Compound & Symmetry & System & Theory & Remark & Result & experiment \\
\hline
amorphous IZO (In:Zn = 59:41) & - & - & r²SCAN+rVV10 & a learned potential made the glass & mass density (ρ) 6.395 g cm⁻³; Young's modulus E 98.844 GPa; average cation coordination 5.000; mean nearest-neighbour bond distance 2.099 Å; ΔE_form -1.675 eV per atom & - \\
tetragonal Ba₃Hf₂O₇ & #139 & - & r²SCAN+rVV10 & - & calculated density 7.78 g cm⁻³; formation energy with respect to competing phases -1 meV per atom; cohesive energy 6.93 eV per atom & - \\
hexagonal Co₆BPb₂ & #189 & - & PBEsol & - & calculated density 11.07 g cm⁻³; mean nearest-neighbour distance 2.261 Å; lattice constant a 6.697 Å; c 3.009 Å; mean distance between the lead site and the 11 closest atoms 2.762 Å & - \\
NbAsTe & Immm & - & r2SCAN & - & calculated density 7.65 g cm⁻³; formation energy with respect to competing phases 82 meV per atom; cohesive energy 4.36 eV per atom; density of states at the Fermi level 0.48 per eV per atom & - \\
monoclinic Sr₂FeSbO₆ & #12 & - & r²SCAN+U & - & calculated density 5.97 g cm⁻³ & - \\
Si2B3O6N & R32 & - & r2SCAN & - & calculated density 2.27 g cm⁻³; formation energy with respect to competing phases 166 meV per atom; cohesive energy 6.44 eV per atom & - \\
hexagonal MnAl₂Si & #194 & - & OFR2 & - & calculated density 4.21 g cm⁻³; density of states at the Fermi level 0.42 per eV per atom & - \\
monoclinic Pd₄AsS₇ & #4 & - & r2SCAN & - & calculated density 5.32 g cm⁻³; formation energy with respect to competing phases 35 meV per atom; cohesive energy 3.66 eV per atom; density of states at the Fermi level 0.21 per eV per atom & - \\
Sb5Se & Imm2 & - & r²SCAN+rVV10 & - & calculated density 6.56 g cm⁻³; formation energy with respect to competing phases 96 meV per atom; cohesive energy 2.76 eV per atom; density of states at the Fermi level 0.50 per eV per atom & - \\
cubic zirconium trialuminide & - & - & r2SCAN & - & calculated density 4.19 g cm⁻³; formation energy with respect to competing phases 24 meV per atom; cohesive energy 4.62 eV per atom; density of states at the Fermi level 0.42 per eV per atom & ZrAl3 (tetragonal, I4/mmm): density = 4.1 g/cm³ \\
amorphous As8Se87S5 & - & - & r²SCAN+rVV10 & a learned potential made the glass & mass density (ρ) 4.13 g cm⁻³ & - \\
monoclinic HfZrCl₈ & #9 & - & r²SCAN+rVV10 & - & calculated density 3.50 g cm⁻³; formation energy with respect to competing phases 42 meV per atom; cohesive energy 4.44 eV per atom & - \\
monoclinic Cd₈Cu & #12 & - & PBEsol & - & calculated density 8.822 g cm⁻³; mean nearest-neighbour distance 2.804 Å; lattice constant a 11.68 Å; length of lattice vector b 2.991 Å; c 11.78 Å; conventional unit cell angle β 118.3 ° & - \\
orthorhombic LaMo₃N₅ & #57 & no spin & r2SCAN & - & calculated density 7.48 g cm⁻³; cohesive energy 5.90 eV per atom; density of states at the Fermi level 0.15 per eV per atom & - \\
Cs2Pb2O3 & I213 & - & r2SCAN & - & calculated density 6.37 g cm⁻³; formation energy with respect to competing phases -52 meV per atom; cohesive energy 3.61 eV per atom & - \\
L21 Ni₂CuSn & - & - & r2SCAN & - & calculated density 9.61 g cm⁻³; formation energy with respect to competing phases 42 meV per atom; cohesive energy 4.18 eV per atom; density of states at the Fermi level 0.51 per eV per atom & - \\
orthorhombic CuIrSnSe₄ & #74 & - & r2SCAN & - & calculated density 7.475 g cm⁻³; mean nearest-neighbour distance 2.487 Å; lattice constant a 7.571 Å; length of lattice vector b 7.605 Å; c 10.65 Å; mean distance between the iridium site and the 6 closest atoms 2.523 Å & - \\
monoclinic Ba₃Ag₂S₄ & #15 & - & r2SCAN & - & calculated density 4.96 g cm⁻³; formation energy with respect to competing phases 43 meV per atom; cohesive energy 4.27 eV per atom & - \\
trigonal MoMn₃Al₂C₂ & #156 & - & r2SCAN & - & calculated density 5.96 g cm⁻³; formation energy with respect to competing phases 37 meV per atom; cohesive energy 4.90 eV per atom; density of states at the Fermi level 0.37 per eV per atom & - \\
orthorhombic Sb₂SO₆ & #68 & - & HSE06 & - & calculated density 5.499 g cm⁻³; mean nearest-neighbour distance 1.797 Å; lattice constant a 5.609 Å; length of lattice vector b 14.18 Å; c 5.646 Å; mean distance between the sulfur site and the 4 closest atoms 1.469 Å & Sb2SO6 (phase not stated): density = 4.89 g/cm³ (298 K) \\
tetragonal ZrCoGe₂ & #129 & - & r2SCAN & - & calculated density 7.59 g cm⁻³; formation energy with respect to competing phases 23 meV per atom; cohesive energy 5.05 eV per atom; density of states at the Fermi level 0.43 per eV per atom & - \\
orthorhombic Bi₂In₃S₇ & #36 & - & r²SCAN+rVV10 & - & calculated density 5.57 g cm⁻³; formation energy with respect to competing phases 124 meV per atom; cohesive energy 3.40 eV per atom; density of states at the Fermi level 0.29 per eV per atom & - \\
orthorhombic MgSn₂Bi₂ & #36 & - & PBEsol & - & calculated density 8.074 g cm⁻³; mean nearest-neighbour distance 3.066 Å; lattice constant a 5.549 Å; length of lattice vector b 16.49 Å; c 6.110 Å; first-shell ⟨d⟩ at the Bi site 3.197 Å & - \\
orthorhombic Nb₅Si₂ & #64 & - & r2SCAN & - & calculated density 7.39 g cm⁻³; formation energy with respect to competing phases 56 meV per atom; cohesive energy 6.43 eV per atom; density of states at the Fermi level 0.50 per eV per atom & - \\